## Ca2Pt2Si in Fdd2
r2SCAN results
mean Bader charge (Ca): 1.40 e
mean Bader charge (Pt): -1.60 e
mean Bader charge (Si): 0.40 e

## LaMg2PtGe in I4mm
r2SCAN results
mean Bader charge (La): 1.59 e
mean Bader charge (Mg): 1.50 e
mean Bader charge (Pt): -2.61 e
mean Bader charge (Ge): -1.98 e